Computed values

According to GGA-PBEsol, CaCu4Bi2 [R-3m] has a D(E) averaged from about 0.2 eV below to about 0.2 eV above E_F of 0.341 states/eV per atom. According to r²SCAN+rVV10, BaBi2MgRb2 [Pmc21] has a mean net atomic charge of Rb from Bader analysis of 0.69 e, a mean net atomic charge of Ba from Bader analysis of 1.24 e, a mean net atomic charge of Mg from Bader analysis of 1.38 e and a mean net atomic charge of Bi from Bader analysis of -2.00 e. According to r²SCAN, ZnAlB [P-3m1] has a Zn 3d electron count per atom (filled states) of 10, a DOS-weighted average of E − E_F over occupied Zn 3d states of -7.76 eV, an Al 3p electron count per atom (filled states) of 2.1, a DOS-weighted average of E − E_F over occupied Al 3p states of -5.27 eV, a B 2p electron count per atom (filled states) of 2.8 and a DOS-weighted average of E − E_F over occupied B 2p states of -5.80 eV. At the r²SCAN level, Cl3Cu3O3Te [P-1] shows an atomic volume of 17.6 Å³/atom. According to r²SCAN, Sr3Au4In7 [C2/m] has an Au 5d electron count per atom (filled states) of 9.7, a DOS-weighted average of E − E_F over occupied Au 5d states of -4.91 eV, an In 5s electron count per atom (filled states) of 1.3, a DOS-weighted average of E − E_F over occupied In 5s states of -5.50 eV, an In 5p electron count per atom (filled states) of 2.4 and a DOS-weighted average of E − E_F over occupied In 5p states of -2.89 eV. According to r²SCAN+rVV10 with HSE06 band edges, GaAs (111)B on top of CaZn2As2 (0001) has a ΔE_v (film relative to the substrate) of -0.0242 eV and a ΔE_c (film relative to the substrate) of 0.0679 eV. At the r²SCAN level, Y2Ti2O7 [Cmc21] shows a strongest IR peak position of 316 cm^-1, an intensity of the strongest IR band of 1899 km/mol, a sum of infrared (IR) band intensities of 13970 km/mol and a highest infrared-active longitudinal optical mode frequency of 897 cm^-1. At the r²SCAN level, O9S2Zn3 [Cmcm] shows a mean net atomic charge of Zn from Bader analysis of 1.44 e, a mean net atomic charge of S from Bader analysis of 4.12 e and a mean net atomic charge of O from Bader analysis of -1.40 e. According to r²SCAN, the (11-20) surface plane of Al3Co2 [P-3m1] has a specific surface energy of 1.88 J/m2. According to r²SCAN, In3Pd4Zr2 [P-3m1] has a compression modulus of 130 GPa. According to r²SCAN+rVV10, Cs2MnSnTe4 [Fddd] has an electron DOS effective mass of 0.39 m_e, a N_c at 300 K of 6e+18 cm^-3, a spacing of the two lowest conduction bands in the spin channel of the CBM of 0.20 eV, a m_h* of 3.3 m_e, a valence-band density-of-states effective mass of 4.4 m_e and an effective density of states in the valence band at 300 K of 2.3e+20 cm^-3. At the GGA-PBEsol level, the (110) surface plane of BCo [Pnma] (5.2 Å thick film) shows an electron work function of 5.23 eV. According to r²SCAN, AsO6SrTa [P312] has an E above hull of 71 meV per atom, a cohesion energy of 5.84 eV/atom, a ρ_calc of 6.00 g/cc and a ΔH_f (incl. SOC) of -2.542 eV/atom. At the r²SCAN+rVV10 level, AsSn [R3m] shows a ρ_calc of 5.56 g/cc, a cohesion energy of 3.33 eV/atom and a DOS at the Fermi level of 0.044 per eV per atom. At the r²SCAN + SOC level, Ti2Ru3As2 [R3m] (remark: The undoped crystal's own electrons and holes change the coefficient by 10 μV/K or more up to 10¹⁸ per cm³ at 600 K and up to 10¹⁹ at 900 K, and the second set's often at heavier doping and lower temperature too. Those values hang on the gap, and on giving electrons and holes the same relaxation time. r2SCAN usually makes a gap too narrow. HSE06 gives these bands a gap of 0.86 eV) shows an undoped electrical conductivity over relaxation time at 300 K of 8.9e-05 ×10¹⁸ per Ω m s, an undoped electrical conductivity over relaxation time at 600 K of 0.052 ×10¹⁸ per Ω m s and an undoped electrical conductivity over relaxation time at 900 K of 0.61 ×10¹⁸ per Ω m s. According to r²SCAN, K2NbOF5 [I4] has an atomic volume of 17.4 Å³/atom.